Simulation summary

SCAN gives CsMoSO6 (space group P312) (remark: another spin order may be lower) a total spin moment of 1.00 μB/formula unit.

r2SCAN gives Ca2BN2(N3) (space group P2/m) a total magnetic moment of 0.00 μB/formula unit.

r2SCAN gives YbFe3NiSb12 (space group R-3) (remark: the magnetic order is undecided) a magnetic moment per formula unit of 1.64 μB.

r2SCAN predicts that Zr4Ta2Mn7 intermetallic (space group R-3m) (remark: the magnetic order is undecided) has a net moment per formula unit of 2.67 μB.

r2SCAN predicts that the strontium ruthenium oxide Sr2Ru3O9 (space group I23) has a magnetic moment per formula unit of 0.00 μB.

PBEsol predicts that Co2Pt2Ni5 intermetallic (space group C2/m) has a total magnetic moment per formula unit of 7.65 μB.

r2SCAN+rVV10 gives MgPNS2 (space group P4_2/mcm) a net moment of 0.00 μB/formula unit.

r2SCAN+rVV10 predicts that Mg2Hg8SeS9 (space group C2) has a net moment per formula unit of 0.00 μB.

r2SCAN predicts that Al2Ti2GeO9 (space group R-3c) has a total magnetic moment per formula unit of 0.00 μB.

PBEsol predicts that the barium nickel oxide BaNiO2 (space group P3_121) has a net magnetic moment of 1.99 μB per formula unit.

r2SCAN+rVV10 predicts that Sr4SmAsS4 (space group I4/m) (remark: 4f moments left out) has a total spin moment per formula unit of 0.00 μB.

r2SCAN predicts that the tungsten manganese boride W2Mn3B5 (space group Amm2) (remark: the magnetic order is undecided) has a magnetic moment of 0.00 μB/formula unit.

r2SCAN predicts that Ti3Ga intermetallic (space group Fm-3m) (remark: another spin order may be lower) has a net moment of 2.26 μB/formula unit.

r2SCAN+rVV10 predicts that MoSi2-type OsAl2 has a magnetic moment of 0.00 μB per formula unit.

r2SCAN+U gives Ni2MnGeO6 (space group P1) (remark: the magnetic order is undecided) a total spin moment of 7.0 μB per formula unit.

r2SCAN predicts that CaBrCl (space group P4/nmm) has a magnetic moment of 0.00 μB per formula unit.

r2SCAN gives the zirconium nickel germanide ZrNiGe2 (space group Cmcm) a net moment of 0.00 μB/formula unit.

HSE06 gives the silver gallium titanium oxide Ag8Ga7TiO16 (space group R-3m) a magnetic moment per formula unit of 1.00 μB.

r2SCAN predicts that the barium iridium oxide Ba2Ir3O9 (space group I23) has a total spin moment of 0.00 μB/formula unit.

r2SCAN predicts that MgHfAs2 (space group R-3m) has a net moment per formula unit of 0.00 μB.

r2SCAN predicts that the zirconium molybdenum nitride Zr3MoN6 (space group Cmc2_1) has a total magnetization of 0.00 μB per formula unit.

LDA gives PtNi5 intermetallic (space group P2/m) (remark: another spin order may be lower) a magnetic moment of 3.53 μB/formula unit.

PBEsol predicts that CuSiF6 (space group P-1) has a magnetic moment of 1.00 μB/formula unit.

r2SCAN gives the sodium cerium copper fluoride Na2CeCuF8 (space group P-1) a net moment of 1.00 μB/formula unit.